Calculated properties

According to HSE06 hybrid DFT, an yttrium atom occupying a calcium lattice site in cubic calcium fluoride (remark: the host may rearrange around Y_Ca(-1)) has a metastable acceptor level (0/-) above E_v of 8.73 eV and a metastable acceptor level (0/-) below E_c of 0.72 eV.
At the HSE06 hybrid DFT level, Ge on La's site next to a vacancy of O in hexagonal La2O3 (space group P-3m1) shows a metastable acceptor level (0/-) above E_v of 3.88 eV, a metastable acceptor level (0/-) below E_c of 1.42 eV, a metastable double acceptor level (-/2-) above E_v of 4.42 eV, a metastable double acceptor level (-/2-) below E_c of 0.89 eV, a metastable triple acceptor level (2-/3-) above E_v of 4.17 eV and a metastable triple acceptor level (2-/3-) below E_c of 1.14 eV.
At the r2SCAN meta-GGA level, the complex formed by an yttrium atom occupying an aluminum lattice site and a carbon atom occupying an aluminum lattice site in α-alumina (remark: C_Al–Y_Al(-3) can rearrange into a lower defect; C_Al–Y_Al(-3) is lower with its parts further apart; C_Al–Y_Al(-3) has rearranged away from the named sites) shows a metastable triple acceptor level (2-/3-) above E_v of 5.48 eV.
According to r2SCAN meta-GGA, the complex formed by a silicon atom occupying a germanium lattice site and a fluorine atom occupying an oxygen lattice site in alpha-quartz germanium dioxide (remark: F_O–Si_Ge(-1) has rearranged away from the named sites) has a metastable acceptor level (0/-) above E_v of 3.42 eV.
According to HSE06 hybrid DFT, a nitrogen atom occupying an oxygen lattice site in zircon (ZrSiO4) (remark: the host may rearrange around N_O(+4)) has a metastable transition level (4+/3+) above E_v of 1.41 eV and a metastable transition level (4+/3+) below E_c of 5.04 eV.
According to HSE06 hybrid DFT, the complex formed by a strontium atom occupying a hafnium lattice site and a strontium atom occupying a hafnium lattice site in HfZrO4 (HZO) (space group Pc, No. 7) (ordered alloy) (remark: Sr_Hf–Sr_Hf(-4) can rearrange into a lower defect) has a metastable transition level (3-/4-) above E_v of 1.51 eV and a metastable transition level (3-/4-) below E_c of 4.07 eV.
At the r2SCAN meta-GGA level, the complex formed by a copper interstitial defect and a sulfur atom occupying an oxygen lattice site in α-quartz silica (remark: the host may rearrange around S_O–Cu_i(-1)) shows a metastable acceptor level (0/-) above E_v of 4.39 eV.
According to r2SCAN meta-GGA, the complex formed by substitutional tin and substitutional tin in C (carbon) (space group Fd-3m, No. 227) (remark: Sn_C–Sn_C(0) may not be converged) has a metastable acceptor level (0/-) above E_v of 4.00 eV.
At the r2SCAN meta-GGA level, the complex formed by a hydrogen interstitial defect and an oxygen-on-nitrogen antisite defect in Si2N2O (disilicon dinitride oxide) (space group Cmc2_1, No. 36) (remark: the host may rearrange around O_N–H_i(-2)) shows a metastable double acceptor level (-/2-) above E_v of 4.32 eV.
At the r2SCAN meta-GGA level, the complex formed by a strontium atom occupying a hafnium lattice site and an aluminum atom occupying a hafnium lattice site in ferroelectric orthorhombic hafnium oxide (remark: the host may rearrange around Al_Hf–Sr_Hf(-1)) shows a metastable double acceptor level (-/2-) above E_v of 1.10 eV.
According to HSE06 hybrid DFT, the complex formed by a nitrogen vacancy and a carbon atom occupying a silicon lattice site in beta-silicon nitride (remark: C_Si–v_N can rearrange into a lower defect) has a metastable triple donor level (3+/2+) above E_v of 1.23 eV, a metastable triple donor level (3+/2+) below E_c of 4.55 eV, a metastable double donor level (2+/+) above E_v of 0.35 eV and a metastable double donor level (2+/+) below E_c of 5.42 eV.
According to r2SCAN meta-GGA, the complex formed by a hydrogen interstitial defect and an aluminum atom occupying a magnesium lattice site in MgO (magnesium oxide) has a metastable double donor level (2+/+) above E_v of 4.11 eV and a metastable donor level (+/0) above E_v of 2.90 eV.
At the r2SCAN meta-GGA level, Al on Zn's site next to a vacancy of Te in ZnTe (space group F-43m) (remark: Al_Zn–v_Te can rearrange into a lower defect) shows a metastable triple donor level (3+/2+) above E_v of 0.12 eV and a metastable double donor level (2+/+) above E_v of 0.16 eV.
According to r2SCAN meta-GGA, As on Ga's site next to Ga on As's site in zinc-blende GaAs (space group F-43m) has a metastable double acceptor level (-/2-) above E_v of 0.72 eV.
At the r2SCAN meta-GGA level, the complex formed by a silicon atom occupying a zirconium lattice site and a germanium atom occupying a zirconium lattice site in monoclinic zirconia (remark: a level of Ge_Zr–Si_Zr may be missing) shows a metastable acceptor level (0/-) above E_v of 3.31 eV and a metastable double acceptor level (-/2-) above E_v of 2.69 eV.
According to r2SCAN meta-GGA, the complex formed by a tin atom occupying a zinc lattice site and an aluminum atom occupying a zinc lattice site in ZnO (zinc oxide) has a metastable triple donor level (3+/2+) above E_v of 1.06 eV and a metastable double donor level (2+/+) above E_v of 0.99 eV.